According to DFT (r2SCAN), L12 HfPt3 (space group Pm-3m) has a conventional cell volume (Z = 1) of 64.32 Å³.
At the Stillinger-Weber (force field) level, orthorhombic cadmium telluride (space group Cmc2₁, No. 36) shows a conventional cell volume (Z = 4) of 271.9 Å³.
At the DFT (PBEsol) level, Ir2ZnAl (space group I4/mmm) shows a conventional cell volume (Z = 2) of 106.8 Å³ and a volume per atom of 13.35 Å³.
According to PET-OMat-S (machine-learned potential), trigonal SrNi₂Sb₂ (space group P3̄m1, No. 164) has a conventional cell volume (5 atoms) of 119.0 Å³.
At the DFT (r2SCAN) level, tetragonal HfFePtSi₂ (space group I4̄m2, No. 119) shows a conventional cell volume (10 atoms) of 144.8 Å³ and a volume per atom of 14.48 Å³.
According to DFT (r2SCAN), monoclinic Pu₂Mo₃Si₄ (space group P2₁/c, No. 14) has a conventional cell volume of 304.4 Å³ and a number of atoms in the cell of 18.
According to DFT (r2SCAN), Na3Co2O6 (space group Fdd2) has a conventional cell volume of 916.1 Å³ and a number of formula units Z of 8.
According to Stillinger-Weber (force field), monoclinic Cd₅ZnS₄Se₂ (space group Cm, No. 8) has a conventional cell volume of 596.8 Å³ and a number of atoms in the cell of 24.
At the r2SCAN+rVV10 level, rhombohedral RbZr₄N₅ (space group R3̄m, No. 166) shows a conventional cell volume (hexagonal axes) of 407.4 Å³ and a number of formula units Z of 3.
According to DFT (PBEsol), orthorhombic PbZn₂SeTe₂ (space group Imm2, No. 44) has a conventional cell volume of 373.0 Å³, a number of formula units Z of 2 and a volume per atom of 31.08 Å³.
At the DFT (PBEsol) level, rhombohedral CaGeIn₄Se₈ (space group R3m, No. 160) shows a conventional cell volume (hexagonal axes) of 1143 Å³, a number of atoms in the cell of 42 and a volume per atom of 27.22 Å³.
According to r2SCAN+U, monoclinic V₂P₅O₁₆ (space group P2/c, No. 13) has a conventional cell volume of 638.0 Å³ and a number of formula units Z of 2.
According to PET-OMAD-S (machine-learned potential), triclinic RbCdSbBr₃Cl₃ (space group P1, No. 1) has a conventional cell volume (Z = 1) of 310.6 Å³.
At the DFT-LDA level, PbGe3 (space group P3m1) shows a conventional cell volume (Z = 2) of 209.7 Å³.
According to PBE+U, cubic Cr₄Mn₃AgO₁₂ (space group Im3̄, No. 204) has a conventional cell volume (Z = 2) of 416.8 Å³.
According to hybrid DFT (HSE06), rhombohedral Sc₂InSbO₆ (space group R3, No. 146) has a conventional cell volume (hexagonal axes, 30 atoms) of 381.6 Å³.